Computed values

- magnesium manganese oxide (Mg3Mn2O7) in No. 36: r2SCAN+U unit-cell volume (Z = 4) 452.6 Å³, volume per atom 9.430 Å³
- ScSb3S6 in No. 11: r2SCAN+rVV10 unit-cell volume 953.6 Å³, number of atoms in the cell 40
- tin mercury zinc telluride (SnHgZnTe3) in No. 156: DFT (PBE) unit-cell volume 222.5 Å³, number of atoms in the cell 6
- sodium tetrachloroferrate in No. 63: r2SCAN+rVV10 unit-cell volume (24 atoms) 627.4 Å³
- intermetallic Mg2PtRhCu4 in No. 139: SevenNet-l3i5 (machine-learned potential) unit-cell volume 223.8 Å³, number of formula units Z 2
- LaLu(BO3)2 in P-1: r2SCAN meta-GGA unit-cell volume 458.8 Å³, number of atoms in the cell 40
- TiSi3VC5 in No. 156: GAM unit-cell volume (Z = 1) 110.6 Å³
- titanium indium nitride (Ti2In2N) in No. 166: rev-vdW-DF2 unit-cell volume (hexagonal axes) 249.8 Å³, number of atoms in the cell 15, volume per atom 16.65 Å³